compound  space group  functional  result
CaN6  P21/m, No. 11  PET-OMat-S (machine-learned potential)  conventional cell volume (Z = 2) 205.6 Å³
CaCuNiTe3  Cmcm, No. 63  r2SCAN  conventional cell volume (Z = 4) 568.8 Å³; volume per atom 23.70 Å³
Sc11V8C19  R3m, No. 160  r2SCAN  conventional cell volume (hexagonal axes) 1325 Å³; number of formula units Z 3
GeSi2N4  Pm  SevenNet-0+D3(BJ) (machine-learned potential)  conventional cell volume 154.9 Å³; number of atoms in the cell 14
Ba2LuBiO6  Fm-3m, No. 225  PBEsol  conventional cell volume (40 atoms) 613.5 Å³; volume per atom 15.34 Å³
rock-salt ZrC  Fm-3m  PBEsol  conventional cell volume (Z = 4) 101.4 Å³
NdNi2Al3  P6/mmm  r2SCAN  conventional cell volume 97.98 Å³; number of formula units Z 1
Ag2MnO3  R-3m, No. 166  r2SCAN+U  conventional cell volume (hexagonal axes, Z = 18) 1494 Å³; volume per atom 13.83 Å³
SnI2  R-3m, No. 166  r2SCAN+rVV10  conventional cell volume (hexagonal axes, Z = 6) 732.4 Å³
RbRhO2  R-3m  LDA  conventional cell volume (hexagonal axes, Z = 3) 154.0 Å³
PdNiP  P4/nmm, No. 129  MACE-MPA-0 (machine-learned potential)  conventional cell volume (Z = 2) 77.29 Å³
B2 TiAu  -  EAM (force field)  conventional cell volume 36.14 Å³; number of formula units Z 1
Pd  Fm-3m, No. 225  MS2  conventional cell volume (4 atoms) 58.42 Å³
stishovite (SiO2)  P42/mnm, No. 136  PET-OMAD-S (machine-learned potential)  conventional cell volume (6 atoms) 47.17 Å³
Si3C2Ge  P3m1  PBE  conventional cell volume 79.21 Å³; number of atoms in the cell 6
Ti3RePt2  P4/mmm, No. 123  OFR2  conventional cell volume 91.26 Å³; number of formula units Z 1
Ta4SiTe4  Pbam, No. 55  r2SCAN+rVV10  conventional cell volume (36 atoms) 942.5 Å³; volume per atom 26.18 Å³
Cs2PbMgBr6  Pmm2, No. 25  SevenNet-l3i5 (machine-learned potential)  conventional cell volume 388.8 Å³; number of formula units Z 1
Mg4SSe2Te  Aem2, No. 39  r2SCAN  conventional cell volume (32 atoms) 860.4 Å³
NaCuHgSnS4  I-4, No. 82  PBEsol  conventional cell volume 374.8 Å³; number of atoms in the cell 16
AlNO4  P21, No. 4  PBEsol  conventional cell volume 133.1 Å³; number of formula units Z 2
V2Te  P4/nmm, No. 129  BEEF-vdW  conventional cell volume (6 atoms) 112.7 Å³
In3AlSbP3  Pmm2, No. 25  HSE06  conventional cell volume 211.3 Å³; number of formula units Z 1; volume per atom 26.41 Å³
AgLi6BiO6  R-3m, No. 166  PBE  conventional cell volume (hexagonal axes) 454.1 Å³; number of formula units Z 3
CaPtSiGe2  I4mm  HISS  conventional cell volume 187.3 Å³; number of atoms in the cell 10
Li2V2Se5S  P1  r2SCAN  conventional cell volume 253.7 Å³; number of atoms in the cell 10
TaRu2CrN4  R3m, No. 160  PET-OMat-S (machine-learned potential)  conventional cell volume (hexagonal axes) 239.5 Å³; number of formula units Z 3
Sr29La2O32  C2/m, No. 12  r2SCAN  conventional cell volume 2201 Å³; number of atoms in the cell 126
Ba2MnVO6  Pmm2  PBEsol  conventional cell volume (10 atoms) 120.8 Å³; volume per atom 12.08 Å³
PbSiGe2  P2, No. 3  PET-OMat-S (machine-learned potential)  conventional cell volume (Z = 1) 88.60 Å³; volume per atom 22.15 Å³
CdAlInO4  Imma, No. 74  PBEsol  conventional cell volume (28 atoms) 338.1 Å³
TaTi2C3  P-3m1, No. 164  SevenNet-0 (machine-learned potential)  conventional cell volume (6 atoms) 63.36 Å³